Calculated properties

r²SCAN run on Ba₂O₂F₆ (P1̄, triclinic) finished: electrons per atom (filled shells, Ba 5p) = 5.9, band centre from the valence band top (filled shells, Ba 5p) = -8.65 eV, electrons per atom (filled shells, O 2p) = 3.5, band centre from the valence band top (filled shells, O 2p) = -6.40 eV, electrons per atom (filled shells, F 2p) = 5.6, band centre from the valence band top (filled shells, F 2p) = -1.28 eV
r²SCAN run on InHf₄C₂Te (P6̄m2, hexagonal) finished: permittivity at 633 nm (ε1) = 0.57, permittivity at 633 nm (ε2) = 14